First-principles data

| compound | symmetry | functional | result |
|---|---|---|---|
| As1 O7 V3 | R3m | PBE+U | unit cell volume (hexagonal axes, 33 atoms) 424.7 Å³ |
| C38H52N2Se2 | P-1 | HSE06+D3 | unit cell volume (Z = 1) 821.6 Å³ |
| sulvanite Cu3VS4 | P-43m | r2SCAN | unit cell volume 155.4 Å³; number of atoms in the cell 8 |
| Ag1 Al1 Cu1 Pt1 | Pmmm | SevenNet-l3i5 (machine-learned potential) | unit cell volume (Z = 1) 59.03 Å³; volume per atom 14.76 Å³ |
| 33R-silicon carbide | - | WC | unit cell volume (hexagonal axes, 66 atoms) 693.5 Å³; volume per atom 10.51 Å³ |
| MgCdAs4 | F222 | r2SCAN | unit cell volume (168 atoms) 4168 Å³ |
| Al1 Zr2 | Cmcm | r2SCAN | unit cell volume 248.0 Å³; number of atoms in the cell 12; volume per atom 20.67 Å³ |
| Ag2HgSiS3Te | Cm | HSE06 | unit cell volume (16 atoms) 393.7 Å³ |